DFT results

Formula & Space group & Theory & Result \\
\hline
GaTi$_3$CN & No. 164 & DFT-r2SCAN & unit-cell volume 145.7 Å³; number of formula units Z 2 \\
CaAlGaTe4 & Ama2 & DFT-PBEsol & volume of the conventional unit cell 848.4 Å³; number of formula units Z 4 \\
Mg$_4$RbAs$_3$ & No. 123 & DFT (LDA) & conventional cell volume 198.1 Å³; number of formula units Z 1 \\
alpha-Bi$_2$O$_3$ & No. 14 & DFT-PBE & unit-cell volume (20 atoms) 346.6 Å³ \\
corundum-type V2O3 & R-3c & HSE12s & conventional cell volume (hexagonal axes, Z = 6) 301.5 Å³ \\
Ir$_2$Nb$_3$Ta$_3$ & No. 155 & DFT-r2SCAN & volume of the unit cell (hexagonal axes) 408.7 Å³; number of formula units Z 3; volume per atom 17.03 Å³ \\
Zn$_{24}$Hg$_7$PbS$_{32}$ & No. 8 & HSEsol & cell volume (Z = 2) 2660 Å³ \\
orthorhombic ordered Mg$_{0.4}$Cd$_{0.6}$Se$_{0.2}$S$_{0.2}$Te$_{0.6}$ & No. 20 & DFT-r2SCAN & cell volume V (40 atoms) 1247 Å³ \\
CuAgZnZrSe4 & C2 & DFT-PBEsol & volume of the unit cell 382.8 Å³; number of formula units Z 2 \\
Mn6InZnN2 & P4/mmm & DFT (LDA) & cell volume 104.7 Å³; number of atoms in the cell 10; volume per atom 10.47 Å³ \\
cubic CsO$_4$Cl & - & PET-MAD-S 1.6 (machine-learned potential) & unit cell volume (Z = 4) 483.9 Å³; volume per atom 20.16 Å³ \\
CuKCl$_2$ & No. 122 & DFT-PBE & unit-cell volume (Z = 4) 409.1 Å³ \\